DFT results

When AcVO4 (space group I41/amd) is calculated with r2SCAN meta-GGA, the energy separation between the two highest valence bands is 0.00 eV.
When tetragonal AlTiNbO<sub>6</sub> (space group P4<sub>2</sub>nm) is calculated with r2SCAN meta-GGA, the energy separation between the two highest valence bands is 0.30 eV.
We ran r²SCAN+rVV10 on monoclinic C<sub>7</sub>H<sub>5</sub>I<sub>2</sub>O<sub>2</sub>Re (space group C2/m) and found that its energy separation between the two highest valence bands is 0.04 eV.
When Pb2V2O5(SeO3)2 (space group P-1) is calculated with r2SCAN meta-GGA, the energy separation between the two highest valence bands is 0.01 eV.
When monoclinic C<sub>12</sub>H<sub>12</sub>CdCl<sub>2</sub>N<sub>2</sub> (space group C2/c) is calculated with r²SCAN+rVV10, the energy separation between the two highest valence bands is 0.06 eV.
We ran r2SCAN meta-GGA on trigonal CsTlSeO<sub>3</sub> (space group P-3m1) and found that its energy separation between the two highest valence bands is 0.57 eV.
We ran r²SCAN+rVV10 on orthorhombic Ca<sub>3</sub>BrCl<sub>5</sub> (space group Cmmm) and found that its energy separation between the two highest valence bands is 0.05 eV.
We ran r2SCAN meta-GGA on triclinic Rb<sub>2</sub>UO<sub>2</sub>Cl<sub>4</sub>·2H<sub>2</sub>O (space group P-1) and found that its energy separation between the two highest valence bands is 0.10 eV.
We ran r²SCAN+rVV10 on trigonal CsNaB<sub>2</sub>Br<sub>8</sub> (space group P-3) and found that its energy separation between the two highest valence bands is 0.00 eV.
We ran r2SCAN meta-GGA on orthorhombic BaSrYNbO<sub>6</sub> (space group P222) and found that its energy separation between the two highest valence bands is 0.00 eV.
We ran r²SCAN+rVV10 on triclinic C<sub>6</sub>H<sub>9</sub>N<sub>7</sub>O<sub>3</sub> (space group P-1) and found that its energy separation between the two highest valence bands is 0.02 eV.
When Tl3ScS3 (space group P21/m) is calculated with r²SCAN+rVV10, the energy separation between the two highest valence bands is 0.37 eV.